{"compound": "Mg3MoN4", "space_group": "C2/m", "system": "holes", "method": "r²SCAN + spin-orbit coupling", "thermoelectric power at 300 K and a carrier density of 1e+18 cm⁻³ [μV/K]": 501, "thermoelectric power at 300 K and a carrier density of 1e+19 cm⁻³ [μV/K]": 306, "thermoelectric power at 300 K and a carrier density of 1e+20 cm⁻³ [μV/K]": 130, "thermoelectric power at 300 K and a carrier density of 1e+21 cm⁻³ [μV/K]": 35}
{"compound": "NaPTeO5", "space_group": "P-1", "system": "holes", "method": "HSE06 + spin-orbit coupling", "thermoelectric power at 300 K and a carrier density of 1e+18 cm⁻³ [μV/K]": 621, "thermoelectric power at 300 K and a carrier density of 1e+19 cm⁻³ [μV/K]": 423, "thermoelectric power at 300 K and a carrier density of 1e+20 cm⁻³ [μV/K]": 232, "thermoelectric power at 300 K and a carrier density of 1e+21 cm⁻³ [μV/K]": 72}
{"compound": "BaP8", "space_group": "P-1", "system": "holes", "method": "r²SCAN + spin-orbit coupling", "remark": "The undoped crystal's own electrons and holes change the coefficient by 10 μV/K or more up to 10¹⁸ per cm³ at 900 K, and the second set's often at heavier doping and lower temperature too. Those values hang on the gap, and on giving electrons and holes the same relaxation time. r2SCAN usually makes a gap too narrow. HSE06 gives these bands a gap of 1.44 eV", "thermoelectric power at 300 K and a carrier density of 1e+18 cm⁻³ [μV/K]": 558, "thermoelectric power at 300 K and a carrier density of 1e+19 cm⁻³ [μV/K]": 361, "thermoelectric power at 300 K and a carrier density of 1e+20 cm⁻³ [μV/K]": 176, "thermoelectric power at 300 K and a carrier density of 1e+21 cm⁻³ [μV/K]": 32}
{"compound": "rock-salt TmP", "system": "n-type carriers", "method": "HSE06 hybrid DFT", "thermoelectric power at 300 K and a carrier density of 1e+18 cm⁻³ [μV/K]": -6, "thermoelectric power at 300 K and a carrier density of 1e+19 cm⁻³ [μV/K]": -6, "thermoelectric power at 300 K and a carrier density of 1e+20 cm⁻³ [μV/K]": -8, "thermoelectric power at 300 K and a carrier density of 1e+21 cm⁻³ [μV/K]": -16}
{"compound": "YbClF", "space_group": "P4/nmm", "system": "n-type carriers", "method": "HSE06 + spin-orbit coupling", "thermoelectric power at 300 K and a carrier density of 1e+18 cm⁻³ [μV/K]": -412, "thermoelectric power at 300 K and a carrier density of 1e+19 cm⁻³ [μV/K]": -221, "thermoelectric power at 300 K and a carrier density of 1e+20 cm⁻³ [μV/K]": -73}
{"compound": "monoclinic LiVO3", "space_group": "C2/c", "system": "electrons", "method": "r²SCAN + spin-orbit coupling", "remark": "The electrons are so heavy that they may hop rather than move in bands, which the calculation assumes", "thermoelectric power at 300 K and a carrier density of 1e+18 cm⁻³ [μV/K]": -735, "thermoelectric power at 300 K and a carrier density of 1e+19 cm⁻³ [μV/K]": -537, "thermoelectric power at 300 K and a carrier density of 1e+20 cm⁻³ [μV/K]": -339, "thermoelectric power at 300 K and a carrier density of 1e+21 cm⁻³ [μV/K]": -148}
{"compound": "ZrSnO4", "space_group": "C2/c", "system": "holes", "method": "HSE06 + spin-orbit coupling", "thermoelectric power at 300 K and a carrier density of 1e+18 cm⁻³ [μV/K]": 659, "thermoelectric power at 300 K and a carrier density of 1e+19 cm⁻³ [μV/K]": 461, "thermoelectric power at 300 K and a carrier density of 1e+20 cm⁻³ [μV/K]": 269, "thermoelectric power at 300 K and a carrier density of 1e+21 cm⁻³ [μV/K]": 128}
{"compound": "KPt2Se3", "space_group": "R-3m", "system": "n-type carriers", "method": "HSE06 + spin-orbit coupling", "thermoelectric power at 300 K and a carrier density of 1e+18 cm⁻³ [μV/K]": -465, "thermoelectric power at 300 K and a carrier density of 1e+19 cm⁻³ [μV/K]": -270, "thermoelectric power at 300 K and a carrier density of 1e+20 cm⁻³ [μV/K]": -105, "thermoelectric power at 300 K and a carrier density of 1e+21 cm⁻³ [μV/K]": -27}
{"compound": "CaBi2PdO6", "space_group": "R3", "system": "n-type carriers", "method": "r²SCAN + spin-orbit coupling", "remark": "The undoped crystal's own electrons and holes change the coefficient by 10 μV/K or more up to 10¹⁸ per cm³ at 900 K, and the second set's often at heavier doping and lower temperature too. Those values hang on the gap, and on giving electrons and holes the same relaxation time. r2SCAN usually makes a gap too narrow. HSE06 gives these bands a gap of 2.23 eV", "thermoelectric power at 300 K and a carrier density of 1e+18 cm⁻³ [μV/K]": -601, "thermoelectric power at 300 K and a carrier density of 1e+19 cm⁻³ [μV/K]": -404, "thermoelectric power at 300 K and a carrier density of 1e+20 cm⁻³ [μV/K]": -214, "thermoelectric power at 300 K and a carrier density of 1e+21 cm⁻³ [μV/K]": -72}
{"compound": "YBiO4", "space_group": "I41/a", "system": "n-type carriers", "method": "HSE06 + spin-orbit coupling", "thermoelectric power at 300 K and a carrier density of 1e+18 cm⁻³ [μV/K]": -378, "thermoelectric power at 300 K and a carrier density of 1e+19 cm⁻³ [μV/K]": -190, "thermoelectric power at 300 K and a carrier density of 1e+20 cm⁻³ [μV/K]": -59}
{"compound": "Ba2TaN3", "space_group": "C2/c", "system": "electrons", "method": "r²SCAN + spin-orbit coupling", "thermoelectric power at 300 K and a carrier density of 1e+18 cm⁻³ [μV/K]": -518, "thermoelectric power at 300 K and a carrier density of 1e+19 cm⁻³ [μV/K]": -322, "thermoelectric power at 300 K and a carrier density of 1e+20 cm⁻³ [μV/K]": -141, "thermoelectric power at 300 K and a carrier density of 1e+21 cm⁻³ [μV/K]": -41}
{"compound": "alpha-CuGaO2", "system": "n-type carriers", "method": "HSE06 + spin-orbit coupling", "thermoelectric power at 300 K and a carrier density of 1e+18 cm⁻³ [μV/K]": -398, "thermoelectric power at 300 K and a carrier density of 1e+19 cm⁻³ [μV/K]": -208, "thermoelectric power at 300 K and a carrier density of 1e+20 cm⁻³ [μV/K]": -65}